Simulation summary

When ordered NiGe₀.₁₂₅Si₀.₈₇₅ (space group P1̄) is calculated with r2SCAN, the formation energy from the elements is -0.44 eV per atom.

When Ti₂CoIr₂CuIn₂ (space group P4̄m2) is calculated with r2SCAN, the cell volume per atom is 15.3 Å³ per atom.

We ran N12 on the NbCu₂ (112̄0) surface (space group P6/mmm) (10.6 Å thick film) and found that its work function is 4.40 eV.

We ran DD-RSH-CAM on C3H5AuFN (space group P21/m) and found that its calculated minimum vertical band gap is 7.120 eV.

When conduction electrons in Ba₂CaMgAl₂F₁₄ (space group C2/c) is calculated with r2SCAN+SOC, the thermopower at 300 K for a doping level of 1e+18 cm⁻³ is -410 μV K⁻¹, the thermopower at 300 K for a doping level of 1e+19 cm⁻³ is -218 μV K⁻¹ and the thermopower at 300 K for a doping level of 1e+20 cm⁻³ is -72 μV K⁻¹.

When Ra₂YbBiO₆ (space group Fm3̄m) is calculated with r2SCAN, the Vzz(Ra) is -0.34 ×10²¹ V/m², the Ra quadrupolar asymmetry parameter ηQ is 0.40, the Vzz(O) is 8.93 ×10²¹ V/m², the O quadrupolar asymmetry parameter ηQ is 0.03, the magnitude of e²qQ/h at the O site is 5.53 MHz and the frequency of the uppermost O NQR line is 1.66 MHz.

When the Cu₂PSe₄ (001) surface (space group I4̄2m) (a half layer of P termination above 2 Se) is calculated with r2SCAN, the average surface stress (fxx + fyy)/2 (positive in tension) is 0.5 N/m.

We ran r2SCAN on NaCrP2S6 (space group Fdd2) and found that its density is 2.31 g/cm^3, its energy above the lowest-energy combination of other phases is 16 meV atom⁻¹ and its crystal binding energy relative to isolated atoms is 3.62 eV per atom.

When a nitrogen–sodium defect pair (N(O)–Na(Cu)) in cuprite (Cu₂O) is calculated with r2SCAN, the complex binding energy (energy released on pairing) for (N(O)–Na(Cu)) (q = 0) from N(O) (q = 0) + Na(Cu) (q = 0) is -0.53 eV and the complex binding energy (energy released on pairing) for (N(O)–Na(Cu)) (q = -1) from N(O) (q = -1) + Na(Cu) (q = 0) is -0.86 eV.

We ran r2SCAN with HSE06 band edges on boron on the lithium site (B(Li)) in rhombohedral LiNbO₃ (space group R3c) (remark: further charges may be stable) and found that its E(+2/+1) - E_VBM is 4.13 eV and its E_CBM - E(+2/+1) is 0.90 eV.

When Li₄Eu₃Bi₄ (space group Immm) is calculated with r2SCAN+rVV10, the formation energy from the elements is -0.90 eV per atom.

We ran r2SCAN on SnRuS (space group P2₁/c) and found that its unscreened Drude plasma energy is 2.23 eV, its lowest of the three principal unscreened plasma energies is 1.85 eV, its lowest plasmon energy is 19.36 eV, its solar absorptance of an opaque sample is 52 %, its luminous transmittance T_lum for a 10 nm thin film is 28 % and its spectral width of the indefinite-permittivity range is 0.00 eV.

When holes in Ba2TeSe5 (space group Cm) is calculated with r2SCAN+SOC (remark: The undoped crystal's own electrons and holes change the coefficient by 10 μV/K or more up to 10¹⁸ per cm³ at 600 K and up to 10¹⁹ at 900 K, and the second set's often at heavier doping and lower temperature too. Those values, of which some even have their sign reversed, hang on the gap, and on giving electrons and holes the same relaxation time. r2SCAN usually makes a gap too narrow. HSE06 gives these bands a gap of 0.99 eV), the thermopower at 300 K for a doping level of 1e+18 cm⁻³ is 532 μV K⁻¹, the thermopower at 300 K for a doping level of 1e+19 cm⁻³ is 338 μV K⁻¹, the thermopower at 300 K for a doping level of 1e+20 cm⁻³ is 164 μV K⁻¹ and the thermopower at 300 K for a doping level of 1e+21 cm⁻³ is 43 μV K⁻¹.

When MgY₃Si₂ (space group P4/mmm) is calculated with MS-B86bl, the cell volume per atom is 23.8 Å³ per atom.

We ran r2SCAN on CuPtF6 (space group R-3) and found that its lattice parameter a is 4.943 Å and its c-axis lattice parameter is 13.75 Å.

We ran r2SCAN+rVV10 on ordered HgTe₀.₈Se₀.₂ (space group R3m) and found that its bulk modulus B is 45 GPa.

When MgPdF₆ (space group R3̄) is calculated with r2SCAN, the magnetization M is 0.00 Bohr magnetons per atom.

When CdHgZn₂Te₄ (space group Cm) is calculated with HSE06, the cell volume per atom is 32.0 Å³ per atom.

When Sr₂NaO₂Br (space group R3̄m) is calculated with HSE06, the calculated minimum vertical band gap is 3.626 eV.

We ran rev-vdW-DF2 on VSn₂S₃Se₃ (space group R3) (+2.4% isotropic strain within the (0001) plane) and found that its DOS within ~0.2 eV of EF is 0.325 states/eV per atom, its strain energy is 8.970 meV atom⁻¹ and its average in-plane normal stress (+ tensile, − compressive) is 2.456 GPa.

When LiMnCl₄ (space group P1̄) is calculated with r2SCAN+U+rVV10, the layer thickness d (between outermost atomic centres) is 2.79 Å, the bulk layer spacing d is 5.76 Å and the closest interlayer contact distance is 3.58 Å.

We ran r2SCAN on CsRb₃Mg₂Pb₂ (space group Pm) and found that its average vibrational frequency of the cesium atoms is 46 cm⁻¹, its average vibrational frequency of the rubidium atoms is 53 cm⁻¹, its average vibrational frequency of the magnesium atoms is 169 cm⁻¹ and its average vibrational frequency of the lead atoms is 52 cm⁻¹.

When Rb₂PbPdF₆ (space group Fm3̄m) is calculated with r2SCAN, the magnitude of ms(Pd) with SOC is 1.36 μB.

When Ce₂SiO₄Te (space group Pbcm) is calculated with r2SCAN+U, the Pugh ratio (K/G) is 2.22, the speed of longitudinal sound waves is 5.30 km/s, the shear-wave speed cs is 2.81 km/s, the average speed of sound is 3.14 km/s, the Debye temperature is 367 K and the κph,min is 0.94 W/m·K.

We ran r2SCAN+rVV10 with HSE06 band edges on P-6m2 TaN(10-10) on P4/nmm LaCuOS(001) (remark: this method failed a lab check: a barrier's change between two metals on one substrate) and found that its n-type Schottky barrier is 2.37 eV and its p-type Schottky barrier is 0.48 eV.

We ran r2SCAN on Sr₂Bi₂O₂S₃ (space group C2/m) (at a temperature of 300 K) and found that its frequency ω at which the normalized cumulative κL of 100 nm grains reaches 50% is 62 cm⁻¹ and its frequency ω at which the normalized cumulative κL of 100 nm grains reaches 90% is 234 cm⁻¹.

When Ca2Ni7ZnAs3 (space group I-4m2) is calculated with r2SCAN, the calculated band gap is 0.00 eV.

When Na6MnBr8 (space group Fm-3m) is calculated with r2SCAN+U+rVV10, the CBM effective mass is 0.41 m0.

We ran HSE06 on Cu₉Be₄AuSi₄B₂S₂₀ (space group P1) and found that its calculated band gap is 2.93 eV.

We ran r2SCAN on Ba₂AgSn (space group Fm3̄m) and found that its Ba 5p orbital occupancy per atom is 6.0, its occupied Ba 5p band centre relative to EF is -13.68 eV, its Ag 4d orbital occupancy per atom is 9.9, its occupied Ag 4d band centre relative to EF is -4.19 eV, its Sn 5s orbital occupancy per atom is 1.7 and its occupied Sn 5s band centre relative to EF is -6.29 eV.

When V₄O₇F₅ (space group P1) is calculated with r2SCAN+U, the average QTAIM charge of V is 2.39 e, the average QTAIM charge of O is -0.87 e and the average QTAIM charge of F is -0.70 e.

When the LiSr₂Al(CN₂)₄ (111̄) surface (space group C2/c) (LiAl termination above 3 N) is calculated with r2SCAN, the E_surf is 0.53 J m-2.